- MgLaNi2Ga2 [C2/m]: r2SCAN unit cell volume 216.2 Å³, number of formula units Z 2, volume per atom 18.02 Å³
- K2MgGeS4 [C2]: r²SCAN+D3(BJ) cell volume (Z = 2) 409.0 Å³